{"compound": "Sr2OSe", "space_group": "P4/nmm, tetragonal", "method": "r2SCAN+rVV10", "Vzz at the O nucleus [×10²¹ V/m²]": -0.91, "asymmetry parameter η of the O EFG tensor": 0.00, "magnitude of e²qQ/h at the O site [MHz]": 0.564, "O NQR frequency ν_NQR (highest line) [MHz]": 0.169, "Vzz at the Se nucleus [×10²¹ V/m²]": -2.70, "asymmetry parameter η of the Se EFG tensor": 0.00}
{"compound": "Ti2ErNaO6", "space_group": "Pmn2_1, orthorhombic", "method": "the study of doping limits (r2SCAN, against HSE06's band edges)", "n-type doping limit below the CBM [eV]": 0.26, "p-type dopability limit above the valence band edge [eV]": 2.36}
{"compound": "Pt2Ir2La3Ge4", "space_group": "Immm, orthorhombic", "method": "r²SCAN", "elastic constant C11 [GPa]": 163, "elastic constant C12 [GPa]": 95.8, "elastic constant C13 [GPa]": 85.8, "elastic constant C22 [GPa]": 214, "elastic constant C23 [GPa]": 111, "elastic constant C33 [GPa]": 206}
{"compound": "γ-Mo4YbK5O16", "method": "r²SCAN", "DOS effective mass md* of the conduction band [m_e]": 12, "electron effective density of states (Nc) at 300 K [cm⁻³]": 1.1e+21, "spacing of the two lowest conduction bands in the spin channel of the CBM [eV]": 0.00, "energy separation to the opposite-spin conduction band minimum [eV]": 3.14, "mh* (DOS) [m_e]": 8.8, "valence-band effective DOS at 300 K [cm⁻³]": 6.6e+20}
{"compound": "Ca3As2P", "space_group": "P-62m", "method": "HISS+SOC", "atomic volume [Å³ per atom]": 25.6}
{"compound": "amorphous Zr72Ta21Lu7 oxide", "method": "r2SCAN+rVV10", "remark": "a learned potential made the glass; this method failed its lab check; its conductivities tend to be low", "kAF (T = 600 K) [W/mK]": 1.07}
{"compound": "PuPtCdO6", "space_group": "P-31c, trigonal", "method": "r²SCAN", "Pu 5f orbital occupancy per atom": 4.8, "normalized first moment of the occupied Pu 5f projected density of states about the VBM [eV]": -1.92, "O 2p orbital occupancy per atom": 4.7, "normalized first moment of the occupied O 2p projected density of states about the VBM [eV]": -3.42}
{"compound": "Fe3Y4B6", "space_group": "C2/m, monoclinic", "system": "(110) face, top layer Y, then 2 B and Y", "method": "r²SCAN", "work function Φ [eV]": 2.67}
{"compound": "Pd2CaSiP", "space_group": "I4mm, tetragonal", "system": "+0.5% uniaxial strain along [100]", "method": "GGA-PBEsol", "D(E) averaged from about 0.2 eV below to about 0.2 eV above EF [states/eV per atom]": 0.447, "energy difference ΔE with respect to the unstrained lattice [meV per atom]": 0.169, "σ_uniaxial (tensile > 0) [GPa]": 0.665}
{"compound": "YNd2Tl3Te6", "space_group": "C2/m, monoclinic", "method": "r2SCAN+rVV10", "remark": "4f levels left out", "distance to the convex hull [meV per atom]": 2, "density [g/cm³]": 6.89, "E_form (SOC) [eV atom⁻¹]": -1.212}
{"compound": "Ga2AgSc2", "space_group": "C2/m, monoclinic", "method": "MACE-MPA-0 (machine-learned potential)", "isotropic shear modulus μ (Hill approximation) [GPa]": 35.05, "VRH Young's modulus [GPa]": 91.06, "Poisson's ratio (Hill)": 0.299, "longitudinal sound speed in the polycrystalline material [km/s]": 4.625, "transverse acoustic velocity vT in polycrystalline form [km/s]": 2.477, "ΘD (elastic) [K]": 305.4}
{"compound": "YNiCdSi2", "space_group": "I-4m2", "method": "GGA-PBEsol", "formation energy [eV atom⁻¹]": -0.52}